formula  symmetry  case  method  remark  result
Zr2PdGa3  P63/mmc  -  r²SCAN  -  shear modulus 72.1 GPa; elastic modulus 184 GPa; Poisson ratio 0.27; density ρ 8.12 g/cm3; bulk modulus 135 GPa; universal anisotropy index A^U 0.01
AgPS3  C2/m  -  r²SCAN  without LO-TO splitting  top zone-centre optical mode 603 cm-1
Cu2CdSiTeS3  Pmn21  (110) surface  r²SCAN  -  surface ionization potential (IP) 4.99 eV
GeVS2  P63/mmc  -  r²SCAN  -  average interband ε₂ between 800 and 2500 nm 15
Na2USnCl8  P2/m  -  r²SCAN+U  -  average Bader volume of Na 9.7 Å^3; average Bader volume of U 19.1 Å^3; average Bader volume of Sn 23.3 Å^3; average Bader volume of Cl 35.6 Å^3
non-crystalline titanium yttrium magnesium oxide (Ti0.61Y0.23Mg0.16O1.725)  -  -  r²SCAN with HSE06's shift  a learned potential made the glass  calculated optical band gap E_g from the Tauc plot 4.280 eV; refractive index n at λ = 633 nm 2.171
wollastonite-type calcium metagermanate  -  interstitial O  HSE06  -  (2+/1+) level relative to the valence band maximum 1.24 eV; (2+/1+) level's depth below the conduction band minimum 4.25 eV; (1+/0) level relative to the valence band maximum 1.76 eV; donor ionization energy (1+/0) 3.74 eV; (0/2−) level relative to the valence band maximum 2.86 eV; (0/2−) level's depth below the conduction band minimum 2.63 eV
Ni5Si  Cmmm  (010)-oriented surface  r²SCAN  -  surface energy per unit area 2.40 J/m2
Zr6Co2N  C2/m  -  r²SCAN  the magnetic order is undecided  net spin moment 0.17 μ_B/atom
BaAsF5  P-1  -  r²SCAN  -  bulk modulus divided by modulus of rigidity 2.06; P-wave velocity V_P 3.46 km/s; sound velocity v_T (shear mode) 1.88 km/s; Debye-averaged speed of sound 2.10 km/s; θ_D 248 K; κ_min 0.64 W/m·K
Y2Pd6Sn  P-3m1  -  r²SCAN  -  ΔH_f -0.78 eV atom⁻¹
TiSnS3  Pnma  -  r²SCAN+rVV10  -  phonon cutoff frequency 376 cm-1; highest longitudinal-optic mode frequency at the Brillouin zone centre 376 cm-1; ⟨ω_ph⟩ 199 cm-1; T_D derived from the average phonon frequency 381 K; largest phonon band gap 0 cm-1; zero-point energy correction 36.9 meV per atom
Rh4CuGa3  R-3m  -  r²SCAN  -  cell volume per atom 13.3 A^3/atom
MoSe0.233Te1.767  P63/mmc  random alloy  HSE06  -  calculated E_g 1.23 eV
CaSn2F6  P-1  La-on-Ca substitution  r²SCAN+rVV10 with HSE06 band edges  -  unpaired electron count at charge +1 0.00; unpaired electron count at charge 0 1; unpaired electron count at charge -1 0.00
Ca2PdAu3Al4  P-4m2  -  r²SCAN  -  C_abs/V of a small sphere in water (400–700 nm) 26 μm²/μm³; C_abs/V of a small sphere in water (700–1350 nm) 3.7 μm²/μm³